[r2SCAN+rVV10] RuAu3P3 in Pmn21: atomic volume = 16.4 Å^3/atom
[r²SCAN] trigonal CaSc₃Cu₈ in P3m1, #156: g(E_F) = 0.65 per eV per atom
[r2SCAN+U+rVV10] triclinic Rb₇Mn₂I₁₁ in P1, #1 (remark: the magnetic order is undecided): magnetic moment per atom = 0.00 μ_B/atom
[r²SCAN] cubic ScMgPt₂ in Fm-3m, #225: interband contribution to ε_2 at 0.5 eV = 73, interband contribution to ε_2 at 0.75 eV = 19, interband contribution to ε_2 at 1 eV = 7.5, interband contribution to ε_2 at 1.25 eV = 5.9, interband contribution to ε_2 at 1.5 eV = 6.2, interband contribution to ε_2 at 2 eV = 3.9
[r²SCAN] rhombohedral La₆RhIrIn₂ in R-3, #148: La 5d orbital occupancy per atom = 2.0, La 5d-band center vs. E_F (occupied states) = -2.00 eV, La 4f orbital occupancy per atom = 0.2, La 4f-band center vs. E_F (occupied states) = -1.98 eV, Rh 4d orbital occupancy per atom = 8.3, Rh 4d-band center vs. E_F (occupied states) = -3.21 eV
[r²SCAN] Ti3Ga2O in P4132: average Ti Bader charge = 1.09 e, average Ga Bader charge = -0.90 e, average O Bader charge = -1.47 e
[r²SCAN] BaRuCrAs2 in I4/mmm, random alloy: average Ru–As nearest-neighbor distance = 2.43 Å, average Cr–As nearest-neighbor distance = 2.52 Å
[r²SCAN] Sc2FeIr9 in P4/mmm: g(E_F) = 0.86 per eV per atom
[r²SCAN] tetragonal La₄Ir₂Pt in I-42d, #122: ⟨ε_2^inter⟩ (800–2500 nm) = 42
[r²SCAN] orthorhombic V₄Cr₃Co in Pmmm, #47: λ_dip (reflectance) = 720 nm, R at the reflectance dip = 54 %
[r2SCAN+rVV10 with HSE06 band edges] cubic K₄GeSe₄ in P-43n, #218, substitutional Cr on the Ge site (Cr(Ge)), 2a (0, 0, 0): unpaired electron count at charge +1 = 1, unpaired electron count at charge 0 = 2, unpaired electron count at charge -1 = 3
[r2SCAN+rVV10] orthorhombic CsCeSiSe₄ in P2₁2₁2₁, #19: electron density-of-states effective mass = 16 m₀, conduction band effective density of states N_c at 300 K = 1.6e+21 cm⁻³, spacing of the two lowest conduction bands in the spin channel of the CBM = 0.00 eV, exchange splitting between the conduction band minima of the two spin channels = 0.69 eV, hole DOS mass m_dh = 14 m₀, valence-band effective DOS at 300 K = 1.3e+21 cm⁻³
[r²SCAN] tetragonal La₅Pd₂In in I4/mcm, #140: ρλ product along the least favorable axis = 34.2 ×10⁻¹⁶ Ω m², degree of transport spin polarisation = 4 %
[HSE] monoclinic LaBiIn₂Te₄ in P2/m, #10: computed band gap = 0.00 eV
[r²SCAN] tetragonal MgIrTaO₆ in P4₂nm, #102: single-crystal elastic constant C11 = 262 GPa, single-crystal elastic constant C12 = 180 GPa, single-crystal elastic constant C13 = 143 GPa, single-crystal elastic constant C33 = 363 GPa, single-crystal elastic constant C44 = 103 GPa, single-crystal elastic constant C66 = 194 GPa
[r2SCAN+rVV10] monoclinic Cu₂CdSiSeS₃ in Cm, #8: incompressibility = 81 GPa
[r2SCAN+rVV10] cubic K₃HTe in Pm-3m, #221: K 3p orbital occupancy per atom = 6.0, occupied K 3p band center relative to the valence band maximum = -13.64 eV, H 1s orbital occupancy per atom = 1.6, occupied H 1s band center relative to the valence band maximum = -1.29 eV, Te 5s orbital occupancy per atom = 1.8, occupied Te 5s band center relative to the valence band maximum = -8.89 eV
[r2SCAN's bands fitted to HSE06's (with spin-orbit coupling)] kesterite Ag2ZnGeS4 in I-4: E_g used (HSE06+SOC) = 2.15 eV
[r²SCAN] cubic V₃Re(211) slab in Fm-3m, #225: work function φ = 4.11 eV
[r²SCAN] hollandite KRu₄O₈: magnetic moment per atom = 0.00 μ_B/atom
[r²SCAN] Cu2Sb in P4/nmm: shear modulus = 40.2 GPa, Young's modulus = 107 GPa, Poisson's ratio = 0.33, calculated density = 8.53 g/cm^3, bulk modulus under hydrostatic loading = 101 GPa, universal anisotropy = 0.16; vs experiment: Young's modulus = 101 GPa (intermetallic grain in 70Bi-20Sb-10Cu solder, nanoindentation), density = 8.339 g/cm³
[r2SCAN+rVV10] BaZnP in C2/m: optical absorption per unit volume of a small spherical particle in water between 400 and 700 nm = 8.9 μm²/μm³, optical absorption per unit volume of a small spherical particle in water between 700 and 1350 nm = 3.2 μm²/μm³
[r²SCAN] monoclinic MgPd₂F₈ in C2/m, #12: principal component of the electric field gradient at the magnesium site = -1.00 ×10²¹ V/m², η_Q(Mg) = 0.49, magnitude of e²qQ/h at the Mg site = 4.83 MHz, highest ν_NQR(Mg) = 1.39 MHz
[HSE] triclinic Sc(NO₃)₂(OH)·3H₂O in P-1, #2: computed band gap = 5.60 eV